LiPdH$_2$ (space group I4$_1$/amd)
functional: PBEsol with the coupling to phonons
electronic specific heat coefficient γ: 1.06 mJ/(mol K²)

AcPd$_2$Si$_2$ (space group C2/c)
functional: PBEsol with the coupling to phonons
electronic specific heat coefficient γ: 8.58 mJ/(mol K²)